Computed values

We ran r2SCAN on Ti5GaAs2 [I4/mcm, no. 140] and found that its quadrupole coupling size (As) is 63.2 MHz and its highest NQR line (As) is 35.7 MHz. When Sr2(AsO4)Br [Pbcm] is calculated with r2SCAN, the quadrupole coupling size (Br) is 33.6 MHz and the highest NQR line (Br) is 17.9 MHz. When Na2CaNpBr8 [P2/m, no. 10] is calculated with r2SCAN+U, the quadrupole coupling size (Ca) is 3.79 MHz and the highest NQR line (Ca) is 0.802 MHz. When Sc3CuS [Cmcm, no. 63] is calculated with r2SCAN, the quadrupole coupling size (S) is 0.802 MHz and the highest NQR line (S) is 0.401 MHz. When CaCoN3 [Pmma] is calculated with r2SCAN, the quadrupole coupling size (Co) is 64.4 MHz and the highest NQR line (Co) is 13.5 MHz. We ran r2SCAN on La2Ga2Al [P4/mbm] and found that its quadrupole coupling size (Ga) is 28.9 MHz, its highest NQR line (Ga) is 15.5 MHz, its field gradient Vzz (Al) is -0.97 ×10²¹ V/m², its field gradient's asymmetry (Al) is 0.00, its quadrupole coupling size (Al) is 3.44 MHz and its highest NQR line (Al) is 1.03 MHz. We ran r2SCAN on NiPtZn2 [Pmmn] and found that its quadrupole coupling size (Zn) is 2.40 MHz and its highest NQR line (Zn) is 0.720 MHz. We ran r2SCAN+rVV10 on FrYMnSe3 [Cmcm, no. 63] and found that its quadrupole coupling size (Mn) is 26.8 MHz and its highest NQR line (Mn) is 7.94 MHz. We ran r2SCAN on La2Pd2Al3 [C2/m, no. 12] and found that its quadrupole coupling size (Pd) is 93.7 MHz and its highest NQR line (Pd) is 26.5 MHz. When Ba2Ni2Ga3 [C2/m] is calculated with r2SCAN, the quadrupole coupling size (Ni) is 10.1 MHz and the highest NQR line (Ni) is 5.75 MHz. We ran r2SCAN on Sr2MgN2 [Ibam, no. 72] and found that its quadrupole coupling size (Mg) is 5.83 MHz, its highest NQR line (Mg) is 1.60 MHz, its field gradient Vzz (N) is -1.94 ×10²¹ V/m², its field gradient's asymmetry (N) is 0.28, its quadrupole coupling size (N) is 0.961 MHz and its highest NQR line (N) is 0.789 MHz. We ran r2SCAN on Ba2InAlO5 [Imma, no. 74] and found that its quadrupole coupling size (In) is 258 MHz, its highest NQR line (In) is 42.8 MHz, its field gradient Vzz (Al) is -2.70 ×10²¹ V/m², its field gradient's asymmetry (Al) is 0.06, its quadrupole coupling size (Al) is 9.57 MHz and its highest NQR line (Al) is 2.87 MHz. We ran r2SCAN on KIn3O2F6 [P-3m1, no. 164] and found that its quadrupole coupling size (In) is 363 MHz, its highest NQR line (In) is 60.3 MHz, its field gradient Vzz (O) is -5.90 ×10²¹ V/m², its field gradient's asymmetry (O) is 0.00, its quadrupole coupling size (O) is 3.65 MHz and its highest NQR line (O) is 1.10 MHz. We ran r2SCAN on RbSrInO3 [Cmcm, no. 63] and found that its quadrupole coupling size (Sr) is 20.3 MHz, its highest NQR line (Sr) is 3.35 MHz, its field gradient Vzz (In) is -4.33 ×10²¹ V/m², its field gradient's asymmetry (In) is 0.92, its quadrupole coupling size (In) is 80.8 MHz and its highest NQR line (In) is 12.5 MHz. When MnNiRh3 [Pnma] is calculated with r2SCAN, the quadrupole coupling size (Ni) is 3.75 MHz and the highest NQR line (Ni) is 1.96 MHz. When LaSbOTe2 [P4/nmm, no. 129] is calculated with r2SCAN+rVV10, the quadrupole coupling size (Sb) is 73.5 MHz, the highest NQR line (Sb) is 22.0 MHz, the field gradient Vzz (O) is 0.47 ×10²¹ V/m², the field gradient's asymmetry (O) is 0.00, the quadrupole coupling size (O) is 0.292 MHz and the highest NQR line (O) is 0.088 MHz.